Simulation summary

## KSr7Ir4Ta4O24 (P-4), neutral O monovacancy
r2SCAN meta-GGA results
change of the net moment by a vacancy: 1.1 μB